Simulation summary

With DFT (PBEsol), we obtain for Mn2STe in Pm a unit cell volume of 87.26 Å³ and a number of atoms in the cell of 4.

Calculations on orthorhombic ZrS2 in Pbca, #61 with PET-OMat-S (machine-learned potential) yield a unit cell volume (Z = 8) of 484.4 Å³.

Calculations on tetragonal YTaO4 in I-4m2, #119 with DFT (PBEsol) yield a unit cell volume of 175.1 Å³, a number of atoms in the cell of 12 and a volume per atom of 14.59 Å³.

With r2SCAN meta-GGA, we obtain for cubic RuIn2 in Fm-3m, #225 a unit cell volume (Z = 4) of 253.1 Å³.

With PET-OMat-S (machine-learned potential), we obtain for orthorhombic Mg3PtSe2Te2 in Pmmm, #47 a unit cell volume (Z = 1) of 185.8 Å³ and a volume per atom of 23.22 Å³.

With r2SCAN meta-GGA, we obtain for tetragonal Bi2LuAlO6 in P4/mmm, #123 a unit cell volume of 128.5 Å³ and a number of formula units Z of 1.

With rVV10, we obtain for Pb4S3SeTe4 in P3m1 a unit cell volume of 367.4 Å³ and a number of formula units Z of 1.

With r2SCAN+rVV10, we obtain for monoclinic Bi7RuO8(NO3)8 in P2, #3 a unit cell volume of 581.3 Å³ and a number of atoms in the cell of 48.

Calculations on tetragonal KCuC2 in P4/mmm, #123 with r2SCAN meta-GGA yield a unit cell volume of 89.04 Å³ and a number of formula units Z of 1.

Calculations on tetragonal FePtNi2 in P4mm, #99 with MACE-MPA-0 (machine-learned potential) yield a unit cell volume of 50.44 Å³ and a number of formula units Z of 1.

With r2SCAN meta-GGA, we obtain for PdO2 in Pbcn a unit cell volume of 125.4 Å³, a number of formula units Z of 4 and a volume per atom of 10.45 Å³.

With r2SCAN meta-GGA, we obtain for cubic Nd63Sc in Fm-3m, #225 a unit cell volume of 9037 Å³ and a number of formula units Z of 4.

With r2SCAN+rVV10, we obtain for rhombohedral RbNa2Th6Mg8P8N6H in R3m, #160 a unit cell volume (hexagonal axes, Z = 3) of 1932 Å³.

Calculations on gamma-Ca3P2O8 with DFT (PBE) yield a unit cell volume (hexagonal axes, Z = 3) of 465.0 Å³.

With TM, we obtain for hexagonal HfPo in P6_3/mmc, #194 a unit cell volume (Z = 2) of 99.49 Å³ and a volume per atom of 24.87 Å³.

With mBEEF, we obtain for InO in I4/mmm a unit cell volume of 147.0 Å³ and a number of formula units Z of 4.